DFT results

According to rev-vdW-DF2, PbSe [R-3m, no. 166] has an interlayer slip barrier (harder-to-shear interface if there are two) of 4.89 meV/Å².